When NbHTeSe [R3m, #160] is calculated with r²SCAN+rVV10, the electron mass (in the ab plane) is 0.57 m_e and the electron mass (along c) is 0.51 m_e. We ran r²SCAN+rVV10 on KMgSb [P4/nmm] and found that its vibrational free energy (50 K) is 25 meV/atom, its vibrational free energy (100 K) is 20 meV/atom, its vibrational free energy (200 K) is -4 meV/atom, its vibrational free energy (298 K) is -38 meV/atom, its vibrational free energy (600 K) is -188 meV/atom and its vibrational free energy (1000 K) is -446 meV/atom. We ran r²SCAN on Rh4SrSi3 [P4/mmm, #123] and found that its elastic constant (C11) is 224 GPa, its elastic constant (C12) is 110 GPa, its elastic constant (C13) is 55.3 GPa, its elastic constant (C33) is 115 GPa, its elastic constant (C44) is 56.8 GPa and its elastic constant (C66) is 125 GPa. We ran r²SCAN with HSE06 band edges on V_Sr in Ca4SrO5 [C2/m, #12] and found that its zero phonon line (electron capture at charge -1) is 3.84 eV, its relaxation energy (electron capture at charge -1) is 1.02 eV, its mean phonon energy (electron capture at charge -1) is 50 meV, its lower bound on the Huang Rhys factor (electron capture at charge -1) is 20.5, its classical barrier to nonradiative capture (electron capture at charge -1) is 1.95 eV and its emission peak if radiative (electron capture at charge -1) is 2.82 eV. When CrCu2ZnN [P4/mmm] (-1.5% biaxial strain in the (001) plane) is calculated with LDA, the net moment is 0.19 μB per atom. We ran r²SCAN+rVV10 on CoSrP [P4/nmm, #129] and found that its interband ε2 (0.5 eV) is 32, its interband ε2 (0.75 eV) is 39, its interband ε2 (1 eV) is 36, its interband ε2 (1.25 eV) is 19, its interband ε2 (1.5 eV) is 12 and its interband ε2 (2 eV) is 8.9. We ran r²SCAN on RhTi3Se6 [R-3] and found that its unscreened plasma energy of free electrons is 2.46 eV, its least unscreened plasma energy over polarisations is 2.36 eV, its lowest plasmon is 20.40 eV, its sunlight absorbed by an opaque piece is 54 %, its daylight through a 10 nm film is 39 % and its width of hyperbolic range is 0.00 eV. When a film of Nb (100) on GaSe (0001) [P6_3/mmc], fit 2 is calculated with r²SCAN+rVV10, the shortest distance across is 2.59 Å and the interface dipole is -1.35 eV. We ran PET-MAD-S 1.6 (machine-learned potential) on Hg4S3Se [Pmm2] and found that its energy of formation is -0.23 eV per atom. We ran PET-OMat-S (machine-learned potential) on TaIrSn [F-43m] and found that its lowest optical phonon at the zone centre (negative if imaginary) is 155.3 cm⁻¹, its mean lattice thermal conductivity at 300 K is 14.92 W/(m K) and its mean lattice thermal conductivity at 300 K with a single isotope of each element is 15.13 W/(m K). When C9H12N4O4S [P-1, #2] is calculated with r²SCAN+rVV10, the mean Bader basin volume (C) is 7.8 Å³, the mean Bader basin volume (H) is 5.5 Å³, the mean Bader basin volume (O) is 15.3 Å³, the mean Bader basin volume (N) is 13.8 Å³ and the mean Bader basin volume (S) is 29.5 Å³. We ran HSE06 on NpPaNa2Te4 [P2/m, #10] and found that its computed band gap is 0.00 eV. When Zn2RhNi3Nb2 [Pn-3m, #224] is calculated with r²SCAN, with independent particles, the film's extinction coefficient k at 365 nm is 3.77 and the film's refractive index n at 365 nm is 3.12. We ran r²SCAN with HSE06 band edges on Li on Zn's site in ZnBeSi2N4 [I-4] (remark: further charges may be stable) and found that its transition level above valence band (0/-1) is 1.03 eV and its transition level below conduction band (0/-1) is 3.76 eV. When NbTi3C4 [Cmmm, #65] is calculated with r²SCAN, the interband ε2 (3 eV) is 23 and the interband ε2 (5 eV) is 11. We ran r²SCAN on In3RhBa [Cmmm, #65] and found that its energy of formation is -0.54 eV per atom.